Simulation summary

[PBE+D3(BJ)] HfTe2 in P-3m1, #164 (remark: doubtful): volume of the unit cell = 85.66 Å³, number of formula units Z = 1